1. cubic Co$_{2}$CrGa (No. 225): r²SCAN unit cell volume (16 atoms) 182.6 Å³
2. Pd3Cd (P63/mmc): HSE unit cell volume 128.4 Å³, number of formula units Z 2
3. hexagonal Sc2AlBi3 (P-6m2): PET-OMat-S (machine-learned potential) (remark: doubtful: it relaxed to a cell whose proportions differ from the given one's by over 8%) unit cell volume (6 atoms) 169.6 Å³, volume per atom 28.26 Å³
4. PbTiO3 (P21/m): PET-OMAD-S (machine-learned potential) unit cell volume 154.0 Å³, number of atoms in the cell 10
5. Mg3MoP4 (Pmn21): HSE unit cell volume 377.4 Å³, number of formula units Z 2, volume per atom 23.59 Å³
6. cubic MgRbCl$_{3}$ (No. 221): HSE unit cell volume 126.7 Å³, number of atoms in the cell 5, volume per atom 25.34 Å³
7. GeTe3 (Pmm2): HSEsol unit cell volume 116.2 Å³, number of atoms in the cell 4
8. orthorhombic HfNi$_{3}$H$_{4}$ (No. 26): r²SCAN unit cell volume 244.5 Å³, number of atoms in the cell 32